{"formula": "Ca2MgTe2I2", "sg": "#166", "case": "temperature: 300, carriers: holes, doping: 19", "xc": "DFT-r2SCAN", "relative contribution of polar optical phonons to hole scattering in the pure crystal at 300 K [%]": 93, "valence-band deformation potential [eV]": 1.7, "electronic dielectric constant supplied to AMSET": 4.9}